Computed values

crystal; symmetry; method; result
K1 Rb1 Te1; P4/nmm; r2SCAN+rVV10; unit cell volume (Z = 2) 259.4 Å³
Ga2 Pd1 Pt3 Y2; P3m1; DFT-r2SCAN; "unit cell volume 149.2 Å³; number of formula units Z 1; volume per atom 18.65 Å³"
S5 Se1 Sn2 V1; P3m1; rev-vdW-DF2; "unit cell volume 195.4 Å³; number of formula units Z 1; volume per atom 21.71 Å³"
Ca2 Ga1 Ir3; R-3m; DFT-r2SCAN; "unit cell volume (hexagonal axes) 319.7 Å³; number of formula units Z 3"
Co1 Fe3 Sc2; R-3m; DFT-r2SCAN; unit cell volume (hexagonal axes, 18 atoms) 260.6 Å³
Ag3 Sn1; Pm-3m; DFT-r2SCAN; unit cell volume (Z = 1) 75.52 Å³
NaCl-type InAs; -; DFT-r2SCAN; "unit cell volume 184.0 Å³; number of formula units Z 4"
Ag4 Cu2 Ni3; Cm; PET-OMat-S (machine-learned potential); unit cell volume (Z = 2) 252.8 Å³
PbCdSSe; Pmm2; PET-MAD-S 1.6 (machine-learned potential); unit cell volume (4 atoms) 106.4 Å³
ordered Ta0.25Nb0.75B; Cm; DFT-HSE06; "unit cell volume (16 atoms) 179.9 Å³; volume per atom 11.24 Å³"
Ba1 O6 Sb2; P4/mmm; DFT-r2SCAN; "unit cell volume 125.8 Å³; number of formula units Z 1"
PdGe2; Cmce; CHGNet 0.3.0 (machine-learned potential); unit cell volume (Z = 8) 424.7 Å³
Al1 Si1 Ta1; Fdd2; r2SCAN+rVV10; unit cell volume (24 atoms) 366.2 Å³
ordered Sn0.5Ge0.5Se0.25S0.25Te0.5; Pm; rev-vdW-DF2; "unit cell volume 216.3 Å³; number of atoms in the cell 8"
Al4 Ge1 O8; C2/m; PBE0; "unit cell volume (Z = 2) 256.4 Å³; volume per atom 9.860 Å³"
La2NiCuAs2; P-6m2; DFT-PBEsol; "unit cell volume 122.3 Å³; number of atoms in the cell 6"